First-principles data

At the r2SCAN level, ZrNb2ON4 (Cmcm) shows a unit cell volume of 432.6 Å³ and a number of formula units Z of 4.
According to rVV10, Ti2Sn3S4Se6 (P3m1) has a cell volume of 360.9 Å³ and a number of atoms in the cell of 15.